Calculations on MgHgS2 (space group P-4m2, No. 115) with PBEsol (remark: doubtful) yield an ε_∞ (isotropic average) of 6.444, a mean κ_lat (T = 300 K) of 2.820 W/m·K, a lattice thermal conductivity κ_⊥ (normal to c) at 300 K of 3.377 W/m·K, a κ_L along the c axis at 300 K of 1.707 W/m·K, an average κ_L at 300 K (isotopically pure) of 2.853 W/m·K and a n_avg (long-wavelength limit, mean over directions) of 2.538.
Calculations on Ce2GaSb4As (space group I4mm) (-2.4% biaxial strain in the (001) plane) with PET-OMat-S (machine-learned potential) yield a volume per atom of 24.4 Å³ per atom.
With r²SCAN+rVV10, we obtain for SrCaCu2Sb4 (space group P4mm, No. 99) a minimum ħω_p over polarizations of 1.98 eV, a flat-surface solar absorptance of 39 %, a negative of the ratio of the real to the imaginary part of the permittivity at 633 nm of 0.58, a reflectance (633 nm) of 61 %, a daylight transmittance at a film thickness of 10 nm of 63 % and a 633 nm reflectivity contrast between light polarizations of 44 points.
Calculations on a nanosheet of BaZrTe6 (space group Amm2, No. 38) (1 layer) with PBE+D3(BJ) yield an energy of cleavage of 0.54 J/m2.